DFT results

A Ge-on-Al substitution (Ge_Al) in non-crystalline Al₁₈.₁₈O₆₃.₆₄Zr₁₈.₁₈ (mean over sites) was studied in HSE06 (remark: this method missed its lab check; a learned potential made the glass), where its ε_vert(0→+1) − E_VBM equals 2.29 eV, its E_C − E_t, vertical transition 0 → +1 equals 2.99 eV, its ε_vert(0→-1) − E_VBM equals 5.10 eV, its E_C − E_t, vertical transition 0 → -1 equals 0.24 eV, its ε_vert(-1→0) − E_VBM equals 1.35 eV and its E_C − E_t, vertical transition -1 → 0 equals 3.92 eV.
A Bi-on-La substitution (Bi_La) in non-crystalline Al₂₀La₂₀O₆₀ (mean over sites) was studied in HSE06 (remark: this method missed its lab check; a learned potential made the glass; often inside a band), where its ε_vert(+1→+2) − E_VBM equals -0.26 eV, its E_C − E_t, vertical transition +1 → +2 equals 5.55 eV, its ε_vert(0→+1) − E_VBM equals -0.20 eV and its E_C − E_t, vertical transition 0 → +1 equals 5.49 eV.